[r²SCAN+rVV10 with HSE06 band edges] I-43d Sc4C3(100) on I41/a ZrGeO4(001): valence offset (film less substrate) = 5.44 eV, conduction offset (film less substrate) = 0.591 eV
[r2SCAN] Au2Ba2Sn3 (space group Cmcm): formation energy = -0.63 eV per atom
[r2SCAN] Rb4IrO4 (space group C2/m): lattice constant a = 9.689 Å, lattice constant b = 6.519 Å, lattice constant c = 6.379 Å, density = 5.146 g/cm³, mean distance to the nearest neighbour = 2.323 Å, β of the conventional cell = 106.7 °
[r²SCAN+SOC] Ag2CdSe2SiTe2 (space group Fmm2), n-type conduction (remark: The undoped crystal's own electrons and holes change the coefficient by 10 μV/K or more up to 10¹⁸ per cm³ at 600 K and up to 10¹⁸ at 900 K, and the second set's often at heavier doping and lower temperature too. Those values hang on the gap, and on giving electrons and holes the same relaxation time. r2SCAN usually makes a gap too narrow. HSE06 gives these bands a gap of 0.91 eV): highest power factor over relaxation time (with a coefficient of at least 100 microvolt per K, 300 K) = 1.2 ×10¹⁰ W/(m K² s), highest power factor over relaxation time (with a coefficient of at least 100 microvolt per K, 600 K) = 4.0 ×10¹⁰ W/(m K² s), highest power factor over relaxation time (with a coefficient of at least 100 microvolt per K, 900 K) = 16 ×10¹⁰ W/(m K² s)
[r²SCAN+rVV10] AsO4P (space group Pnma), 300 K: lattice thermal conductivity within one 100 nm grain (a) = 2.0 W/(m K), lattice thermal conductivity within one 100 nm grain (b) = 5.7 W/(m K), lattice thermal conductivity within one 100 nm grain (c) = 1.7 W/(m K)
[r2SCAN] Li3OCl (lithium oxide chloride) (space group P6_3/mmc): formation energy = -1.83 eV per atom
[r²SCAN+rVV10] BrCs4HI2 (space group P2/m): mean electron effective mass = 0.71 electron masses
[r2SCAN] HfSn2Ta2Zr (space group I4mm): mean interband ε2 from 800 to 2500 nm = 33